DFT results

Q: What does PET-MAD-S 1.6 (machine-learned potential) give for BiGaGe$_{2}$Te$_{5}$ (P3m1, #156) (remark: doubtful: it includes the strain energy of another functional's geometry)?
A: The energy of formation is -0.15 eV per atom.

Task: estimate the r2SCAN meta-GGA result for TiAl2Ru3 (P4/mmm).
Answer: resistivity times mean free path, ρλ (along c) 8.453 10⁻¹⁶ Ω m²